* Ba4InNbO8 (Cmmm): r²SCAN + SOC valence spin splitting 0.00 meV, valence spin splitting coefficient α 0.00 eV Å, conduction spin splitting 0.00 meV, conduction spin splitting coefficient α 0.00 eV Å